{"compound": "gold iridium telluride (AuIrTe₂)", "space_group": "R3̄m", "method": "r2SCAN+rVV10", "mean Bader effective charge QB of Au [e]": -0.19, "mean Bader effective charge QB of Ir [e]": -0.31, "mean Bader effective charge QB of Te [e]": 0.25}
{"compound": "Sr-Rh-In-Sn compound Sr₂Rh₄InSn₃", "space_group": "P4̄m2", "method": "r2SCAN meta-GGA", "mean Bader effective charge QB of Sr [e]": 1.42, "mean Bader effective charge QB of Rh [e]": -0.96, "mean Bader effective charge QB of In [e]": 0.35, "mean Bader effective charge QB of Sn [e]": 0.21}